At the PET-OMAD-S (machine-learned potential) level, CuCNS (space group Cmc2_1) shows a unit-cell volume (16 atoms) of 265.5 Å³ and a volume per atom of 16.59 Å³.

According to DFT-HSE06, AgHg2AlSe4 (space group I-42m) has a unit cell volume of 433.0 Å³ and a number of formula units Z of 2.

According to mBEEF, LaYIn2O6 (space group P4/mmm) has a volume of the unit cell (10 atoms) of 139.6 Å³ and a volume per atom of 13.96 Å³.

According to GFN1-xTB (tight binding), Ge2Si (space group I4_1/amd) has a unit cell volume of 282.8 Å³ and a number of atoms in the cell of 12.

According to Vashishta (force field), high quartz (silicon dioxide) has a conventional cell volume of 120.0 Å³ and a number of atoms in the cell of 9.

According to CHGNet 0.3.0 (machine-learned potential), InCu3O2 (space group R-3m) has a cell volume (hexagonal axes, Z = 3) of 266.3 Å³.

According to DFT (LDA), NaCdP (space group P-6m2) has a cell volume V (3 atoms) of 67.51 Å³.

According to DFT-r2SCAN, SnNbO3F (space group Pna2_1) has a volume of the conventional unit cell of 344.4 Å³ and a number of atoms in the cell of 24.

At the DFT-HSE06 level, CsInF3 (space group R-3) shows a unit-cell volume (hexagonal axes, 30 atoms) of 640.8 Å³.

According to GFN1-xTB (tight binding), In2PAs (space group R-3m) has a unit cell volume (hexagonal axes) of 235.4 Å³ and a number of formula units Z of 3.

At the PET-MAD-S 1.6 (machine-learned potential) level, SnZnSe2 (space group R-3m) shows a cell volume V (hexagonal axes, 12 atoms) of 272.0 Å³.

At the r2SCAN+SOC level, YPt2Cu (space group I4/mmm) shows a unit-cell volume of 135.0 Å³ and a number of formula units Z of 2.

At the DFT-r2SCAN level, SrNiIn4 (space group Cmcm) shows a volume of the conventional unit cell of 563.8 Å³ and a number of formula units Z of 4.

According to r2SCAN+rVV10, beta-mercurous molybdate has a unit cell volume of 485.8 Å³, a number of formula units Z of 4 and a volume per atom of 17.35 Å³.

According to DFT-PBE, Ga2PSb (space group P3m1) has a cell volume of 101.0 Å³, a number of formula units Z of 1 and a volume per atom of 25.26 Å³.

According to r2SCAN+rVV10, Li2SnGeSe4 (space group Cm) has a unit cell volume (16 atoms) of 387.5 Å³.

According to PBE+D3(BJ), HfTiSe2S2 (space group P3m1) has a volume of the conventional unit cell of 126.9 Å³, a number of formula units Z of 1 and a volume per atom of 21.15 Å³.

At the PET-OMat-S (machine-learned potential) level, Sr4Cu2N (space group I4/mmm) shows a unit cell volume of 416.6 Å³ and a number of formula units Z of 2.

At the PET-MAD-S 1.6 (machine-learned potential) level, Ca4ZnPb2 (space group R-3m) shows a unit cell volume (hexagonal axes) of 654.6 Å³ and a number of atoms in the cell of 21.

At the r2SCAN+rVV10 level, Cs2CuHg2O4 (space group P-1) shows a unit-cell volume of 206.5 Å³, a number of atoms in the cell of 9 and a volume per atom of 22.94 Å³.

At the OFR2 level, A15 V3Au (space group Pm-3n) shows a unit cell volume of 111.9 Å³, a number of formula units Z of 2 and a volume per atom of 13.99 Å³.

At the GFN1-xTB (tight binding) level, Ga4Al3NAs6 (space group R3m) shows a conventional cell volume (hexagonal axes, 42 atoms) of 900.0 Å³.

At the DFT-r2SCAN level, MgIr2Zn3 (space group Cmmm) shows a unit cell volume of 171.6 Å³, a number of formula units Z of 2 and a volume per atom of 14.30 Å³.

According to PET-OMat-S (machine-learned potential), InGa4P5 (space group R3m) has a unit cell volume (hexagonal axes) of 658.6 Å³, a number of atoms in the cell of 30 and a volume per atom of 21.95 Å³.